Computed values

r2SCAN + SOC run on CsGa3 [I-4m2] (remark: The undoped crystal's own electrons and holes change the coefficient by 10 μV/K or more up to 10¹⁹ per cm³ at 600 K and up to 10²⁰ at 900 K, and the second set's often at heavier doping and lower temperature too. Those values hang on the gap, and on giving electrons and holes the same relaxation time. r2SCAN usually makes a gap too narrow. HSE06 gives these bands a gap of 0.43 eV) finished: intrinsic Seebeck coefficient at room temperature with DOS scattering = -314 μV K⁻¹, intrinsic Seebeck coefficient at 600 K with DOS scattering = -155 μV K⁻¹, intrinsic Seebeck coefficient at 900 K with DOS scattering = -102 μV K⁻¹
r2SCAN + SOC run on Mg3WN3 [Cmcm] (remark: The undoped crystal's own electrons and holes change the coefficient by 10 μV/K or more up to 10²⁰ per cm³ at 300 K, up to 10²⁰ at 600 K and up to 10²¹ at 900 K, and the second set's often at heavier doping and lower temperature too. Those values, of which some even have their sign reversed, hang on the overlap, and on giving electrons and holes the same relaxation time. r2SCAN can close a real gap) finished: intrinsic Seebeck coefficient at room temperature with DOS scattering = -2 μV K⁻¹, intrinsic Seebeck coefficient at 600 K with DOS scattering = -7 μV K⁻¹, intrinsic Seebeck coefficient at 900 K with DOS scattering = -10 μV K⁻¹
r2SCAN + SOC run on orthorhombic S5 Sn1 Tb2 [Pbam, No. 55] (remark: The undoped crystal's own electrons and holes change the coefficient by 10 μV/K or more up to 10¹⁹ per cm³ at 600 K and up to 10²⁰ at 900 K, and the second set's often at heavier doping and lower temperature too. Those values, of which some even have their sign reversed, hang on the gap, and on giving electrons and holes the same relaxation time. r2SCAN usually makes a gap too narrow. In the DFT code and without spin-orbit coupling, HSE06 gives these bands a gap of 0.93 eV) finished: intrinsic Seebeck coefficient at room temperature with DOS scattering = -763 μV K⁻¹, intrinsic Seebeck coefficient at 600 K with DOS scattering = -386 μV K⁻¹, intrinsic Seebeck coefficient at 900 K with DOS scattering = -260 μV K⁻¹
r2SCAN + SOC run on orthorhombic Cu2 Hg1 Se4 Sn1 [Pmn2₁, No. 31] (remark: The undoped crystal's own electrons and holes change the coefficient by 10 μV/K or more up to 10¹⁹ per cm³ at 300 K, up to 10²⁰ at 600 K and up to 10²⁰ at 900 K, and the second set's often at heavier doping and lower temperature too. Those values, of which some even have their sign reversed, hang on the gap, and on giving electrons and holes the same relaxation time. r2SCAN can close a real gap) finished: intrinsic Seebeck coefficient at room temperature with DOS scattering = -79 μV K⁻¹, intrinsic Seebeck coefficient at 600 K with DOS scattering = -61 μV K⁻¹, intrinsic Seebeck coefficient at 900 K with DOS scattering = -49 μV K⁻¹
r2SCAN + SOC run on trigonal Ge1 Hg1 Se1 [P3m1, No. 156] (remark: The undoped crystal's own electrons and holes change the coefficient by 10 μV/K or more up to 10¹⁹ per cm³ at 300 K, up to 10²⁰ at 600 K and up to 10²⁰ at 900 K, and the second set's often at heavier doping and lower temperature too. Those values, of which some even have their sign reversed, hang on the gap, and on giving electrons and holes the same relaxation time. r2SCAN usually makes a gap too narrow. HSE06 gives these bands a gap of 0.20 eV) finished: intrinsic Seebeck coefficient at room temperature with DOS scattering = -47 μV K⁻¹, intrinsic Seebeck coefficient at 600 K with DOS scattering = -44 μV K⁻¹, intrinsic Seebeck coefficient at 900 K with DOS scattering = -38 μV K⁻¹
r2SCAN + SOC run on Sr2Ca2BiSbO [I4mm] (remark: The undoped crystal's own electrons and holes change the coefficient by 10 μV/K or more up to 10¹⁸ per cm³ at 900 K, and the second set's often at heavier doping and lower temperature too. Those values hang on the gap, and on giving electrons and holes the same relaxation time. r2SCAN usually makes a gap too narrow. HSE06 gives these bands a gap of 0.90 eV) finished: intrinsic Seebeck coefficient at 600 K with DOS scattering = -361 μV K⁻¹, intrinsic Seebeck coefficient at 900 K with DOS scattering = -262 μV K⁻¹
r2SCAN + SOC run on orthorhombic Mg1 Sn1 Sr1 [Pnma, No. 62] (remark: The undoped crystal's own electrons and holes change the coefficient by 10 μV/K or more up to 10¹⁹ per cm³ at 300 K, up to 10²⁰ at 600 K and up to 10²⁰ at 900 K, and the second set's often at heavier doping and lower temperature too. Those values, of which some even have their sign reversed, hang on the overlap, and on giving electrons and holes the same relaxation time. r2SCAN can close a real gap. HSE06 gives these bands no gap) finished: intrinsic Seebeck coefficient at room temperature with DOS scattering = 39 μV K⁻¹, intrinsic Seebeck coefficient at 600 K with DOS scattering = 26 μV K⁻¹, intrinsic Seebeck coefficient at 900 K with DOS scattering = 28 μV K⁻¹
r2SCAN + SOC run on rhombohedral As3 Na1 Zn4 [R3̄m, No. 166] (remark: The undoped crystal's own electrons and holes change the coefficient by 10 μV/K or more up to 10¹⁹ per cm³ at 600 K and up to 10²⁰ at 900 K, and the second set's often at heavier doping and lower temperature too. Those values, of which some even have their sign reversed, hang on the gap, and on giving electrons and holes the same relaxation time. r2SCAN usually makes a gap too narrow. HSE06 gives these bands a gap of 0.66 eV) finished: intrinsic Seebeck coefficient at room temperature with DOS scattering = 354 μV K⁻¹, intrinsic Seebeck coefficient at 600 K with DOS scattering = 68 μV K⁻¹, intrinsic Seebeck coefficient at 900 K with DOS scattering = -23 μV K⁻¹